{"compound": "hexagonal InZr₄C₃", "space_group": "P6₃/mmc, No. 194", "method": "DFT-r2SCAN", "unit cell volume [Å³]": 252.2, "number of atoms in the cell": 16}
{"compound": "calcium ferrite-type MgAl2O4", "space_group": "Pnma", "method": "DFT-r2SCAN", "unit cell volume (Z = 4) [Å³]": 238.6, "volume per atom [Å³]": 8.520}
{"compound": "delta-AuSn", "space_group": "P63/mmc", "method": "r2SCAN+D4", "unit cell volume (Z = 2) [Å³]": 90.92}
{"compound": "Zr2Ta3Fe", "space_group": "R-3m", "method": "DFT-PBEsol", "unit cell volume (hexagonal axes) [Å³]": 326.4, "number of formula units Z": 3, "volume per atom [Å³]": 18.13}
{"compound": "Zn2SSe", "space_group": "C2", "method": "PET-OMAD-S+D3(BJ) (machine-learned potential)", "unit cell volume [Å³]": 161.0, "number of atoms in the cell": 8}
{"compound": "ScAlIn2O6", "space_group": "Cm", "method": "DFT-r2SCAN", "unit cell volume [Å³]": 237.6, "number of formula units Z": 2}
{"compound": "Ag6S2HCl", "space_group": "C2", "method": "DFT-PBE", "unit cell volume (20 atoms) [Å³]": 404.7, "volume per atom [Å³]": 20.24}
{"compound": "Cu5NiSn2", "space_group": "Amm2", "method": "DFT-r2SCAN", "unit cell volume [Å³]": 220.5, "number of formula units Z": 2}
{"compound": "rhombohedral InBa₂NaTe₃", "space_group": "R3m, No. 160", "method": "DFT-r2SCAN", "unit cell volume (hexagonal axes) [Å³]": 850.5, "number of atoms in the cell": 21, "volume per atom [Å³]": 40.50}
{"compound": "tetragonal ZnNaP", "space_group": "P4/nmm, No. 129", "method": "HSEsol", "unit cell volume [Å³]": 110.3, "number of formula units Z": 2}
{"compound": "Li2MgGeTe4", "space_group": "I-4", "method": "HSE06+D3", "unit cell volume [Å³]": 465.3, "number of formula units Z": 2}
{"compound": "tetragonal Fe₆MoSb₄", "space_group": "I4mm, No. 107", "method": "DFT-r2SCAN", "unit cell volume (Z = 4) [Å³]": 804.8, "volume per atom [Å³]": 18.29}